compound & space group & functional & result \\
\hline
Pt12In3Al & P4/mmm & r2SCAN & nearest neighbours (Pt–Al) 2.73 Å; nearest neighbours (Pt–Pt) 2.73 Å; nearest neighbours (Pt–In) 2.82 Å \\
Ti2Ni2Cu3 & C2/m & r2SCAN & nearest neighbours (Cu–Cu) 2.50 Å; nearest neighbours (Ti–Ni) 2.50 Å \\